r²SCAN run on Sr2CoN2 (space group I4/mmm), at 300 K finished: third-order anharmonic force in classically sampled thermal configurations as a percent of the harmonic force = 19, Γ_4ph as a percentage of Γ_total for heat-carrying phonons = 10, coherences' conductivity κ_C as a percentage of total lattice thermal conductivity = 3
r2SCAN+U run on AgNiPd2O6 (space group C2/m, monoclinic), calculated at 600 K finished: third-order anharmonic force in classically sampled thermal configurations as a percent of the harmonic force = 21, Γ_4ph as a percentage of Γ_total for heat-carrying phonons = 18, coherences' conductivity κ_C as a percentage of total lattice thermal conductivity = 15
r²SCAN run on SrMg2N2 (space group P-3m1, trigonal), calculated at 600 K finished: third-order anharmonic force in classically sampled thermal configurations as a percent of the harmonic force = 21, Γ_4ph as a percentage of Γ_total for heat-carrying phonons = 11, coherences' conductivity κ_C as a percentage of total lattice thermal conductivity = 6
r2SCAN+rVV10 run on Ba2GeAs2 (space group P2_1/c, monoclinic), calculated at 600 K finished: third-order anharmonic force in classically sampled thermal configurations as a percent of the harmonic force = 28, Γ_4ph as a percentage of Γ_total for heat-carrying phonons = 9, coherences' conductivity κ_C as a percentage of total lattice thermal conductivity = 18
r²SCAN run on BaSr2Ge3O9 (space group P-1), at 300 K finished: third-order anharmonic force in classically sampled thermal configurations as a percent of the harmonic force = 16, Γ_4ph as a percentage of Γ_total for heat-carrying phonons = 10, coherences' conductivity κ_C as a percentage of total lattice thermal conductivity = 22
r2SCAN+U run on Ni3PdO6 (space group R3, rhombohedral), calculated at 300 K finished: third-order anharmonic force in classically sampled thermal configurations as a percent of the harmonic force = 13, Γ_4ph as a percentage of Γ_total for heat-carrying phonons = 3, coherences' conductivity κ_C as a percentage of total lattice thermal conductivity = 1
r²SCAN run on Ca7SnN6 (space group Ibam, orthorhombic), calculated at 300 K finished: third-order anharmonic force in classically sampled thermal configurations as a percent of the harmonic force = 17, Γ_4ph as a percentage of Γ_total for heat-carrying phonons = 15, coherences' conductivity κ_C as a percentage of total lattice thermal conductivity = 24
r²SCAN run on PdSeO4 (space group C2/c), at 600 K finished: third-order anharmonic force in classically sampled thermal configurations as a percent of the harmonic force = 23, Γ_4ph as a percentage of Γ_total for heat-carrying phonons = 45, coherences' conductivity κ_C as a percentage of total lattice thermal conductivity = 21
r2SCAN+rVV10 run on AlSe (space group P-6m2), at 300 K finished: third-order anharmonic force in classically sampled thermal configurations as a percent of the harmonic force = 16, Γ_4ph as a percentage of Γ_total for heat-carrying phonons = 10, coherences' conductivity κ_C as a percentage of total lattice thermal conductivity = 0.00
r2SCAN+rVV10 run on Ba2ZnSbAs (space group P2_1/m, monoclinic), calculated at 300 K finished: third-order anharmonic force in classically sampled thermal configurations as a percent of the harmonic force = 22, Γ_4ph as a percentage of Γ_total for heat-carrying phonons = 11, coherences' conductivity κ_C as a percentage of total lattice thermal conductivity = 7
r2SCAN+rVV10 run on Ge2TeS2 (space group Cc, monoclinic), calculated at 600 K finished: third-order anharmonic force in classically sampled thermal configurations as a percent of the harmonic force = 25, Γ_4ph as a percentage of Γ_total for heat-carrying phonons = 34, coherences' conductivity κ_C as a percentage of total lattice thermal conductivity = 38
r²SCAN run on alpha′-AlH3, calculated at 300 K finished: third-order anharmonic force in classically sampled thermal configurations as a percent of the harmonic force = 19, Γ_4ph as a percentage of Γ_total for heat-carrying phonons = 5, coherences' conductivity κ_C as a percentage of total lattice thermal conductivity = 1